{"formula": "Al2SeS2", "sg": "C2/m", "case": "for T = 600 K", "xc": "r2SCAN+rVV10", "ω at 50% κph accumulation (100 nm grains) [1/cm]": 93, "ω at 90% κph accumulation (100 nm grains) [1/cm]": 224}
{"formula": "YCo3B2", "sg": "P6/mmm", "xc": "r2SCAN+DMFT at 600 K with a fixed double counting", "minimum of the magnetic-ion character at the VBM and at the CBM (DMFT, 0 if gapless or if the gap is set by a wide band) [%]": 0.00, "average long-lived magnetic moment of the Co atoms from DMFT [μ_B]": 0.14}
{"formula": "Pd2Sn3", "sg": "P6_3/mmc", "case": "-4.5% biaxial strain parallel to (10-10)", "xc": "BLYP", "near-Fermi-level density of states (DOS, window half-width ≈ 0.2 eV) [states/eV per atom]": 0.328}
{"formula": "BaRh3Zn2", "sg": "P6/mmm", "case": "-3.6% biaxial strain in the (0001) plane, other dimensions held", "xc": "PET-OMat-S (machine-learned potential)", "strain energy [meV per atom]": 38.86, "half-trace of the in-plane stress tensor (compression negative) [GPa]": -10.15}
{"formula": "Ti2WCu", "sg": "P4/mmm", "case": "in the unit cell of Ti2WAl", "xc": "r2SCAN meta-GGA", "average nearest-neighbor distance [Å]": 2.746, "average of the 14 shortest interatomic distances from the Cu site [Å]": 2.953}
{"formula": "SrGeF6", "sg": "R-3", "xc": "r2SCAN shifted to the HSE06 gap", "threshold energy for direct absorption of 1 per micrometer [eV]": 9.22, "calculated absorption onset relative to the band gap [eV]": 0.43, "threshold energy for direct absorption of 10 per micrometer [eV]": 9.63, "direct absorption coefficient at 589 nm [per μm]": 0.00, "photovoltaic efficiency limit of a 0.5 μm film from direct optical transitions [%]": 0.0}
{"formula": "Cu12Sb4S13", "sg": "I-43m", "xc": "HSE06 hybrid DFT", "calculated bandgap energy [eV]": 0.00}
{"formula": "Ag2In2SiS6", "sg": "Cc", "xc": "r2SCAN + spin-orbit coupling", "undoped Seebeck coefficient along the best-conducting direction at 900 K [μV K⁻¹]": -750, "Seebeck coefficient α without doping (second most conductive axis, T = 900 K) [μV K⁻¹]": -728, "intrinsic thermopower along the third most conductive direction at 900 K [μV K⁻¹]": -629}
{"formula": "ErCoH6", "sg": "R-3m", "xc": "r2SCAN meta-GGA", "remark": "4f levels left out", "energy above hull (E_hull) [meV per atom]": 2, "density [g/cm³]": 6.78}
{"formula": "MgHfCo2", "sg": "Fm-3m", "xc": "r2SCAN meta-GGA", "⟨V_Bader⟩(Mg) [Å³]": 5.2, "⟨V_Bader⟩(Hf) [Å³]": 14.7, "⟨V_Bader⟩(Co) [Å³]": 19.3}
{"formula": "K3TlNp2S6", "sg": "C2/m", "xc": "r2SCAN+rVV10 shifted to the HSE06 gap", "refractive index (589 nm, 31° from c)": 2.32, "principal refractive index at 589 nm (17° from b)": 2.54, "real part of the refractive index at 589 nm with the electric field 47° off the a axis": 2.78}
{"formula": "TaW7", "sg": "P4/mmm", "xc": "r2SCAN meta-GGA", "⟨V_Bader⟩(Ta) [Å³]": 13.8, "⟨V_Bader⟩(W) [Å³]": 16.4}
{"formula": "BiZrO4", "sg": "P-1", "xc": "AMSET without the carriers' screening of phonons (r2SCAN's bands fitted to HSE06's, with spin-orbit coupling)", "fraction of electron scattering due to polar phonons in the pure crystal at 900 K [%]": 97, "AMSET n-type PF_best/PF_worst at 900 K and the optimal doping for the best axis": 1.9, "AMSET-calculated best-axis power factor (PF) at 900 K, maximized over electron concentration [μW/(cm K²)]": 1.9, "electrical conductivity σ calculated with AMSET for 10¹⁹ cm⁻³ electron doping at 900 K [S/cm]": 3, "electron mobility at n = 10¹⁹ cm⁻³ and 900 K (AMSET) [cm²/Vs]": 2}
{"formula": "Mg2Pt3O8", "sg": "C2/m", "xc": "r2SCAN meta-GGA", "rms vibrational amplitude of O in the a direction at 298 K [Å]": 0.083, "rms displacement of O along the b axis at 298 K [Å]": 0.072, "O c-axis RMS displacement at 298 K [Å]": 0.077}
{"formula": "2H-AgCoO2", "sg": "P63/mmc", "case": "(21-30) surface, no spin", "xc": "r2SCAN+U+rVV10", "surface energy σ [J/m2]": 1.91}
{"formula": "Rb2HgAcF8", "sg": "P-1", "xc": "r2SCAN meta-GGA", "valence band edge splitting ΔEv between spin channels [eV]": 0.21, "CBM offset between the two spin channels [eV]": 3.68}
{"formula": "Sc3MgN", "sg": "Pm-3m", "case": "(310) facet", "xc": "r2SCAN meta-GGA", "surface energy σ [J/m2]": 1.55}
{"formula": "LiBa2Ag3Bi4", "sg": "P-4m2", "xc": "DFT (PBEsol)", "volume per atom [Å³ per atom]": 28.1}
{"formula": "Ba5MgGa2", "sg": "I4/mcm", "xc": "r2SCAN meta-GGA", "Vzz(Mg) [×10²¹ V/m²]": -1.18, "EFG asymmetry parameter η at the Mg site": 0.52, "magnitude of e²qQ/h at the Mg site [MHz]": 5.69, "highest pure quadrupole resonance frequency of magnesium [MHz]": 1.63, "Vzz(Ga) [×10²¹ V/m²]": -5.57, "EFG asymmetry parameter η at the Ga site": 0.12}
{"formula": "Y7In8GeTe16", "sg": "R-3m", "xc": "r2SCAN meta-GGA", "formation energy from the elements [eV/atom]": -1.03}
{"formula": "CaLaH5", "sg": "I4_1md", "xc": "r2SCAN meta-GGA", "Vzz(Ca) [×10²¹ V/m²]": 0.31, "EFG asymmetry parameter η at the Ca site": 0.69, "magnitude of e²qQ/h at the Ca site [MHz]": 0.304, "highest pure quadrupole resonance frequency of calcium [MHz]": 0.062, "Vzz(La) [×10²¹ V/m²]": -5.26, "EFG asymmetry parameter η at the La site": 0.44}
{"formula": "ordered TiGa0.75Al0.25", "sg": "Pmmm", "xc": "r2SCAN meta-GGA", "electrical resistivity along the a axis at room temperature [uOhm cm]": 13, "resistivity ρb at room temperature [uOhm cm]": 28, "c-axis resistivity at room temperature [uOhm cm]": 14}
{"formula": "Ba3Bi2O7", "sg": "I4/mmm", "case": "(103) facet, terminated by a half-occupied layer of O, with Ba beneath", "xc": "r2SCAN meta-GGA", "outward displacement of the outermost O atoms relative to the slab centre [Å]": -0.61}
{"formula": "Sn2TeSe6", "sg": "C2/m", "case": "(40-1) facet, Se-terminated, with Te beneath, from the bulk band edges", "xc": "HSE06 hybrid DFT", "surface IP [eV]": 5.66}